Calculated properties

r2SCAN+rVV10 gives trigonal CaCl6CsTb (P312, no. 149) a basal-plane hole effective mass of 6.6 m_e and a m*_h,∥c of 7.3 m_e.